Crystal & Space group & Method & Remark & Pugh's ductility index (B/G) & Longitudinal speed of sound [km/s] & Shear sound velocity [km/s] & Average sound velocity [km/s] & Debye temperature T$_{D}$ [K] & Amorphous limit of the lattice thermal conductivity [W/(m·K)] \\
\hline
lanthanum gold sulfide LaAuS$_{2}$ & Pbcm & r2SCAN & - & 2.03 & 3.51 & 1.92 & 2.14 & 223 & 0.50 \\
Sr2Ag3Zn4Sn & P-4m2 & r2SCAN & metallic, and in good metals electrons carry most of the heat & 3.91 & 3.42 & 1.49 & 1.69 & 179 & 0.45 \\
Y4RuGa12 & Im-3m & r2SCAN & metallic, and in good metals electrons carry most of the heat & 1.79 & 4.77 & 2.70 & 3.00 & 338 & 0.81 \\
AuAlS2 & Pccm & r²SCAN+rVV10 & - & 1.66 & 3.14 & 1.81 & 2.01 & 214 & 0.48 \\